DFT results

PET-MAD-S 1.6 (machine-learned potential) predicts that In₄HgPd (Fd-3m) has a unit cell volume (Z = 16) of 2305 Å³ and a volume per atom of 24.01 Å³. PBEsol predicts that ordered In₀.₁₂₅Ga₀.₆₂₅Sc₀.₂₅N (P-42m) has a unit-cell volume (16 atoms) of 200.5 Å³ and a volume per atom of 12.53 Å³. r2SCAN gives Cu₂SrGeSe₄ (Ama2) a unit cell volume of 765.1 Å³ and a number of formula units Z of 4. r2SCAN predicts that Gd₃N₂Se (P-3m1) has a unit-cell volume (6 atoms) of 108.7 Å³. r2SCAN+rVV10 predicts that barium tritelluride (P-42₁m) has a conventional cell volume of 281.4 Å³ and a number of formula units Z of 2. PET-OMat-S+D3(BJ) (machine-learned potential) predicts that rhombohedral molybdenum disulfide has a unit-cell volume (hexagonal axes) of 157.1 Å³, a number of atoms in the cell of 9 and a volume per atom of 17.45 Å³. vdW-DF-cx predicts that Nb3WAl2C2 (P3m1) has a volume of the unit cell (8 atoms) of 113.3 Å³. r2SCAN+U predicts that MoSr₂O₄ (I4/mmm) has a unit cell volume of 404.9 Å³, a number of formula units Z of 4 and a volume per atom of 14.46 Å³. SevenNet-l3i5 (machine-learned potential) predicts that tiemannite (mercury selenide) has a cell volume V of 247.3 Å³ and a number of formula units Z of 4. MACE-MPA-0 (machine-learned potential) gives Cr₂LaGe₂C (P4/mmm) a unit cell volume (Z = 1) of 92.78 Å³ and a volume per atom of 15.46 Å³. PET-OMat-S (machine-learned potential) gives In₃Rh₂ (P-3m1) a conventional cell volume of 98.59 Å³, a number of atoms in the cell of 5 and a volume per atom of 19.72 Å³. PBEsol predicts that SrZnSn2 (Cmcm) has a conventional cell volume (16 atoms) of 426.1 Å³ and a volume per atom of 26.63 Å³. SevenNet-l3i5 (machine-learned potential) predicts that Al₃AuTi₄ (P4/mmm) has a conventional cell volume of 131.2 Å³, a number of formula units Z of 1 and a volume per atom of 16.41 Å³. PBE predicts that altaite (lead telluride) has a conventional cell volume (8 atoms) of 283.4 Å³. RPBE predicts that t-zirconia has a cell volume V of 71.33 Å³ and a number of formula units Z of 2. PBEsol gives Co₂CrGe (P4/mmm) a cell volume V of 45.82 Å³ and a number of atoms in the cell of 4. r2SCAN predicts that Rb2AgGaF6 (Fm-3m) has a conventional cell volume of 636.8 Å³, a number of atoms in the cell of 40 and a volume per atom of 15.92 Å³. PBEsol gives Ti2InC (P63/mmc) a unit cell volume of 117.3 Å³, a number of atoms in the cell of 8 and a volume per atom of 14.67 Å³. PBEsol predicts that NbScSr₃O₇ (I4mm) has a cell volume V (Z = 2) of 335.3 Å³ and a volume per atom of 13.97 Å³. LDA gives β-tin germanium (I4₁/amd) a unit cell volume of 71.73 Å³ and a number of atoms in the cell of 4. HSE06 gives CaRaBr₄ (C2/m) a volume of the conventional unit cell (12 atoms) of 428.0 Å³. PBEsol predicts that AlAuMg₂Te₄ (I-42m) has a volume of the conventional unit cell of 501.3 Å³ and a number of formula units Z of 2. PBEsol predicts that SnNd₂LaO (P4/mmm) has a volume of the unit cell (Z = 1) of 117.8 Å³. r2SCAN gives RhCa₂Si₂ (C2/m) a unit cell volume of 411.2 Å³ and a number of formula units Z of 4. r2SCAN gives RuCo₃Hf₂ (R-3m) a unit cell volume (hexagonal axes) of 259.2 Å³, a number of formula units Z of 3 and a volume per atom of 14.40 Å³. MACE-MPA-0 (machine-learned potential) gives ordered Cd₀.₈Hg₀.₂Se (I-4) a cell volume (20 atoms) of 609.3 Å³. r2SCAN gives Al₂Co₄MoHf (P4/mmm) a volume of the conventional unit cell (Z = 1) of 104.6 Å³. r2SCAN+U gives NpCs₂Br₆ (Fm-3m) a cell volume (36 atoms) of 1403 Å³ and a volume per atom of 38.96 Å³. r2SCAN+U predicts that BeCu₂O₄ (Fd-3m) has a unit cell volume of 486.6 Å³, a number of formula units Z of 8 and a volume per atom of 8.690 Å³. LDA predicts that sodium gallate (I-42d) has a unit cell volume (16 atoms) of 203.1 Å³ and a volume per atom of 12.70 Å³. PBEsol predicts that A15 vanadium-gallium has a cell volume V (Z = 2) of 105.3 Å³. SevenNet-l3i5+D3(BJ) (machine-learned potential) gives Cd5Hg3O8 (P1) a unit cell volume of 232.0 Å³ and a number of atoms in the cell of 16.